r2SCAN meta-GGA gives PrIrP (I4₁md) a unit cell volume (Z = 4) of 242.5 Å³. revTPSS gives Fe2P-type dinickel phosphide a unit cell volume (9 atoms) of 96.43 Å³.